Calculated properties

HSE06 hybrid DFT gives TaTi2Mo3 [P4/mmm] (remark: without LO-TO splitting) a maximum zone-center phonon frequency (no LO-TO splitting) of 256 cm^-1.
r2SCAN meta-GGA predicts that ordered BeZnTe₀.₅Se₁.₅ [Pm, no. 6] (remark: without LO-TO splitting) has a maximum zone-center phonon frequency (no LO-TO splitting) of 494 cm^-1.
PET-OMAD-S (machine-learned potential) predicts that Au2In4Sb [I4mm] (remark: without LO-TO splitting) has a maximum zone-center phonon frequency (no LO-TO splitting) of 114 cm^-1.
HSE06 hybrid DFT predicts that Ca₂AuCuP₂ [P-6m2, no. 187] (ε_biax = -0.5% in the (10-10) plane) (remark: without LO-TO splitting) has a maximum zone-center phonon frequency (no LO-TO splitting) of 292 cm^-1.